{"formula": "TiMoCo6", "sg": "Pmm2", "xc": "EAM (force field)", "unit cell volume (Z = 1) [Å³]": 98.97}
{"formula": "AgCuAu2Sc2", "sg": "#139", "xc": "HISS", "unit cell volume [Å³]": 423.8, "number of formula units Z": 4, "volume per atom [Å³]": 17.66}
{"formula": "TaTl2F6", "sg": "#216", "xc": "DFT (r2SCAN)", "unit cell volume (Z = 8) [Å³]": 2340}
{"formula": "VTiTa2C3", "sg": "#8", "xc": "DFT (PBEsol)", "unit cell volume (14 atoms) [Å³]": 160.5, "volume per atom [Å³]": 11.46}
{"formula": "InTiSrSi2", "sg": "#129", "xc": "DFT (r2SCAN)", "unit cell volume [Å³]": 221.1, "number of atoms in the cell": 10, "volume per atom [Å³]": 22.11}
{"formula": "AlN", "sg": "F-43m", "xc": "PET-MAD-S 1.6 (machine-learned potential)", "unit cell volume (8 atoms) [Å³]": 83.47}
{"formula": "GdIr2", "sg": "Fd-3m", "xc": "DFT (r2SCAN)", "unit cell volume (24 atoms) [Å³]": 433.0}
{"formula": "Ag2BaSiS4", "sg": "#23", "xc": "r²SCAN+rVV10", "unit cell volume (16 atoms) [Å³]": 362.4}
{"formula": "SmHS", "sg": "P-6m2", "xc": "DFT (r2SCAN)", "unit cell volume [Å³]": 48.81, "number of atoms in the cell": 3, "volume per atom [Å³]": 16.27}
{"formula": "CsLiTeBr5Cl", "sg": "P1", "xc": "DFT (PBEsol)", "unit cell volume [Å³]": 331.4, "number of formula units Z": 1, "volume per atom [Å³]": 36.82}
{"formula": "CaPdGa2Ge", "sg": "I4mm", "xc": "hybrid DFT (HSE06)", "unit cell volume (Z = 2) [Å³]": 192.0, "volume per atom [Å³]": 19.20}
{"formula": "Ga2Se2Te", "sg": "I41md", "xc": "hybrid DFT (HSE06)", "unit cell volume [Å³]": 588.1, "number of atoms in the cell": 20}
{"formula": "beta-gallium monosulfide", "xc": "vdW-DF-cx", "unit cell volume [Å³]": 172.8, "number of atoms in the cell": 8, "volume per atom [Å³]": 21.60}
{"formula": "MnCuSr2O3Se", "sg": "#129", "xc": "MACE-MPA-0 (machine-learned potential)", "unit cell volume [Å³]": 258.7, "number of formula units Z": 2}
{"formula": "RuNb3O8", "sg": "R-3", "xc": "DFT (PBEsol)", "unit cell volume (hexagonal axes, Z = 3) [Å³]": 370.8, "volume per atom [Å³]": 10.30}
{"formula": "Nb2VC2", "sg": "R-3m", "xc": "DFT (r2SCAN)", "unit cell volume (hexagonal axes) [Å³]": 180.4, "number of formula units Z": 3}